DFT results

GaTe monolayer on a TiN(100) electrode was studied in r2SCAN+rVV10, where its work per unit area to rigidly separate the interface equals 0.517 J/m², its monolayer–substrate separation equals 3.23 angstrom, its contact work function equals 2.81 eV and its sheet-induced vacuum level shift equals 0.961 eV.
C12H17OP (P2_1) was studied in r2SCAN+rVV10, where its bulk modulus equals 12 GPa.
RuPSe (P2_1/c) was studied in DFT (r2SCAN), where its shear modulus G equals 113 GPa, its E equals 276 GPa, its Poisson ratio (ν) equals 0.22, its volumetric mass density equals 7.12 g/cm³, its bulk modulus equals 163 GPa and its universal elastic anisotropy (AU) equals 0.37. When it is measured, the density is 7.14 g/cm³ (arsenopyrite type, 298 K, X-ray density).
NaBaHgBi (F-43m) was studied in r2SCAN+rVV10, where its volumetric mass density equals 7.20 g/cm³, its energy above the convex hull of competing phases equals 9 meV/atom and its cohesive energy per atom equals 2.40 eV atom⁻¹.
Within r2SCAN with HSE06 band edges, a F-site vacancy in KAsF6 (R-3m) is found to have a (0/+1) level relative to the valence band maximum of 4.18 eV, a donor ionization energy (0/+1) of 3.78 eV, an acceptor ionization energy (-1/0) of 5.52 eV and a (-1/0) level's depth below the conduction band minimum of 2.44 eV.
A Nd dopant on a Sr site in Sr3B2S6 (C2/c) (site 8f at 0.16 0.49 0.59, in the growth that favours it most) was studied in r2SCAN with HSE06 band edges (remark: further charges may be stable), where its defect formation energy E^f for a mid-gap Fermi level equals 0.53 eV.
Cd2Mg3ZnTe6 (P1) was studied in DFT (r2SCAN), where its lowest zone-center optical phonon frequency (negative if imaginary) equals 35.19 cm⁻¹.
Within r2SCAN+rVV10+SOC, Hf3S4Se2 (Cm) is found to have a mean atomic volume of 23.3 A^3/atom.
Na2CuMnCl6 (P1) was studied in hybrid DFT (HSE06), where its calculated Eg (direct) equals 2.31 eV.
Within r2SCAN's bands fitted to HSE06's (with spin-orbit coupling), K2Pd (I4/mmm) is found to have a HSE06+SOC band gap of the bands used (negative for band overlap) of -0.85 eV.
Y3Ru2Hg (P4/mmm) was studied in DFT (r2SCAN), where its D(EF) equals 0.58 per eV per atom.
Within DFT-PBEsol, AuGaSe2 (P4_2/m) (remark: without LO-TO splitting) is found to have a highest Γ-point phonon frequency of 279 cm⁻¹.